First-principles data

Calculations on the (001) surface of PrRh4B4 [P42/nmc] with RPBE yield a DFT (RPBE) adsorption energy for H* of -0.32 eV, a DFT (RPBE) adsorption energy for S* of -1.39 eV and a RPBE adsorption energy difference E_ads(H) − E_ads(S) of 1.08 eV.
Calculations on a (100)-oriented surface of HgAu2SiSe2S2 [No. 5] with RPBE (remark: relaxed again to a b axis 14% longer than its try's) yield a DFT (RPBE) adsorption energy for H* of 0.84 eV.